DFT (PBEsol) predicts that In<sub>5</sub>GaNAs<sub>5</sub> (Cm, #8) has a unit cell volume of 593.5 Å³ and a number of atoms in the cell of 24.
DFT (r2SCAN) gives BiCuO<sub>3</sub> (R3c, #161) a unit cell volume (hexagonal axes) of 351.3 Å³, a number of atoms in the cell of 30 and a volume per atom of 11.71 Å³.
PET-OMat-S (machine-learned potential) gives K<sub>3</sub>HCl<sub>2</sub> (P-3m1, #164) a unit cell volume (6 atoms) of 178.2 Å³.
DFT (r2SCAN) gives Zr<sub>8</sub>Sn (Cmcm, #63) a unit cell volume of 829.4 Å³ and a number of formula units Z of 4.